Calculated properties

With DFT-r2SCAN, we obtain for LaCu [Pm-3m] a ΔE_f of -0.11 eV per atom. With DFT-HSE06, we obtain for SrIr₂O₆ [P-31m] a smallest eigenvalue of the electron effective-mass tensor of 3.7 m0, a largest eigenvalue of the electron effective-mass tensor of 7.1 m0, a density-of-states mass of conduction electrons of 11 m0, a conduction-band effective DOS at 300 K of 9.1e+20 per cm³, an effective mass of holes of 4.1 m0 and a smallest principal hole effective mass of 3.8 m0. With DFT-PBEsol, we obtain for LaNiPd₃In [R3m] a DOS within ~0.2 eV of E_F of 0.470 states/eV per atom, a G_H of 36.00 GPa, a Hill Young's modulus E_H of 99.13 GPa, a stiffness matrix element C11 of 193.5 GPa, a stiffness matrix element C12 of 111.8 GPa and a stiffness matrix element C13 of 92.26 GPa. With r2SCAN+U+rVV10, we obtain for MnHfF₆ [C2/m] an average on-site plus induced spin moment μ_s per Mn of 5 μ_B. With DFT-r2SCAN, we obtain for Mo₂Co₆P₃ [Pmmn] a net spin moment of 0.62 Bohr magnetons per atom. Calculations on RaSr₂MgSi₂O₈ [P-3m1] with DFT-r2SCAN yield a ΔE_hull of 0.0 meV per atom, a cohesive energy per atom of 6.01 eV per atom, a theoretical density of 5.41 g/cm³ and a formation energy E_f calculated with spin–orbit coupling (SOC) of -3.241 eV per atom. With r2SCAN+rVV10, we obtain for a cubic BaS(100)/cubic MnO(100) junction a work of separation per unit area of 0.680 J/m^2, a shortest nearest-neighbor distance across the interface of 2.75 Å and an interface dipole of -1.16 eV. Calculations on HfRhNiCu [Pmmm] with WC yield a V/N of 13.6 Å3/atom. With WC, we obtain for ordered Hf₀.₅Zr₀.₅Mn₂ [F-43m] (collinear uudd ordering) (remark: doubtful: it includes the strain energy of another functional's geometry) an energy relative to the solution from a ferromagnetic initial guess of 28.95 meV per Mn atom. With SevenNet-0 (machine-learned potential), we obtain for ordered InAs₀.₈Sb₀.₂ [R3m] a V/N of 31.0 Å3/atom. With DFT-r2SCAN, we obtain for PtTe [R3m] a lowest zone-center optical phonon frequency (negative if imaginary) of 76.85 cm-1. With DFT-r2SCAN, we obtain for La₄Mg₃Fe [P4/mmm] a ΔE_hull of 109 meV per atom, a cohesive energy per atom of 3.18 eV per atom and a theoretical density of 4.76 g/cm³.